Simulation summary

With EAM (force field), we obtain for Al6 Co1 Ni1 Ta4 in No. 10 (remark: doubtful: it relaxed to a cell whose proportions differ from the given one's by over 8%) an energy relative to the composition-weighted average of Ta2NiAl3 and Ta2CoAl3 in their R-3m forms of -0.011 meV atom⁻¹.